LDA run on RuRb2F6 in P-3m1, in the Cs2RuF6 lattice finished: magnetic moment = 0.22 μB/atom
r2SCAN+rVV10 run on GeTe(100) (Fm-3m)/As2Te3(100) (C2/m) interface, coincidence cell 2 finished: work of separation = 0.327 J/m², shortest distance across = 3.05 Å, interface dipole = -0.0227 eV
PET-OMAD-S (machine-learned potential) run on In4Sb3N in P-43m finished: volume = 28.7 Å³/atom
MACE-MPA-0 (machine-learned potential) run on In3Cu12Fe in P4/mmm finished: elastic constant C44 = 63.01 GPa, Poisson's ratio (Hill average) = 0.342, longitudinal speed of sound in a polycrystal = 4.407 km/s, transverse speed of sound in a polycrystal = 2.160 km/s, elastic Debye temperature = 300.8 K
r2SCAN+D3(BJ) run on C4F4S3 in P-1 finished: volume = 15.8 Å³/atom
r2SCAN+U run on O'3-sodium nickel dioxide in C2/m finished: elastic constant (C46) = 21.8 GPa
BEEF-vdW run on Al3GaSbPAs2 in Imm2, Imm2 configuration, 50% heteroatomic pairs finished: calculated band gap = 0.61 eV
r²SCAN run on Ni4Hf3Sb4 in I-42m finished: mean Bader charge (Hf) = 1.61 e, mean Bader charge (Ni) = -0.76 e, mean Bader charge (Sb) = -0.45 e
r²SCAN run on ilmenite-type MgNaCl3 finished: static dielectric constant = 5.9
r²SCAN run on NiScSi3 in Cmmm (remark: metallic, and in good metals electrons carry most of the heat) finished: electronic thermal conductivity by Wiedemann Franz at 300 K = 31 W/(m K), bulk over shear modulus = 1.54, longitudinal sound speed = 7.81 km/s, transverse sound speed = 4.60 km/s, mean sound speed = 5.10 km/s, Debye temperature = 615 K, minimum lattice thermal conductivity = 1.6 W/(m K)
r²SCAN run on CdBeSe2 in I-42d finished: elastic constant C13 = 51.28 GPa, elastic constant C33 = 79.49 GPa, elastic constant C44 = 39.25 GPa, Poisson's ratio (Hill average) = 0.301, longitudinal speed of sound in a polycrystal = 4.465 km/s, transverse speed of sound in a polycrystal = 2.383 km/s
GGA-PBEsol run on GaIn2Cd3P3Se3 in Cm, -0.8% isotropic strain within the (010) plane finished: volume = 25.3 Å³/atom